{"formula": "InSe2V", "sg": "Cm", "xc": "r2SCAN+rVV10", "electron mass (along b) [m_e]": 0.81, "electron mass (at 16° from the normal to the bc plane) [m_e]": 1.0, "electron mass (at 16° from c) [m_e]": 3.9}